Computed values

formula & symmetry & case & functional & remark & result & lab value \\
\hline
PdPt$_2$Co & P4/mmm, No. 123 & (110)-oriented surface, 3.8-Å-thick slab & DFT-HSE06 & doubtful: the run may have ended in a false, metastable or unconverged electronic or spin state & density of states within about 0.2 eV of the Fermi level 0.465 states/eV per atom; spin polarisation near the Fermi level -31.22 %; largest spin moment on one atom 2.566 μB & - \\
UAsTe & P4/nmm & +4.5% biaxial strain in the (001) plane, other dimensions held & DFT-HSE06 & - & density of states within about 0.2 eV of the Fermi level 0.718 states/eV per atom; spin polarisation near the Fermi level 77.56 %; largest spin moment on one atom 2.425 μB; energy relative to the unstrained cell 61.02 meV/atom; mean in-plane stress, positive in tension 6.394 GPa & unstrained UAsTe (I4/mmm): ordered moment = 1.29 μB (for U, neutron diffraction) \\